First-principles data

YThTe4Cl in #107 by r2SCAN+rVV10 => cell volume 411.7 Å³, number of atoms in the cell 14, volume per atom 29.41 Å³
PdNb2O6 in C2/c by r2SCAN+U => cell volume 554.8 Å³, number of atoms in the cell 36
Y2CoPd3 in #166 by DFT (PBEsol) => cell volume (hexagonal axes, Z = 3) 311.0 Å³
IrPtGe in #216 by MS1 => cell volume (12 atoms) 187.5 Å³
Ga2S2Se in #164 by PBE+D3(BJ) => cell volume (Z = 1) 112.4 Å³
awaruite (Ni3Fe) by DFT (r2SCAN) => cell volume 43.35 Å³, number of atoms in the cell 4, volume per atom 10.84 Å³
VCl in Fm-3m by DFT (LDA) (remark: not the ground state; doubtful) => cell volume (Z = 4) 119.0 Å³
Ni3In2Bi5 in P4/mmm by r2SCAN+rVV10 => cell volume 223.3 Å³, number of atoms in the cell 10
FrLi2As in Pmmn by r2SCAN+rVV10 => cell volume 217.0 Å³, number of atoms in the cell 8, volume per atom 27.13 Å³
Mn2IrCo2PdGa2 in #115 by DFT (PBEsol) => cell volume (Z = 1) 101.4 Å³
α-MnS in Fm-3m by BLYP => cell volume (8 atoms) 143.9 Å³, volume per atom 17.99 Å³
NaHf3Pt3CuSn2Sb2 in #160 by DFT (r2SCAN) => cell volume (hexagonal axes, Z = 3) 763.6 Å³
ScAl7P8 in P3m1 by DFT (r2SCAN) => cell volume 339.7 Å³, number of formula units Z 1, volume per atom 21.23 Å³
Al2V4O9 in P-3c1 by DFT (r2SCAN) => cell volume 284.1 Å³, number of atoms in the cell 30
WTa in #65 by EAM (force field) => cell volume 67.06 Å³, number of formula units Z 2
AlGeP in #156 by DFT (r2SCAN) => cell volume (Z = 2) 128.2 Å³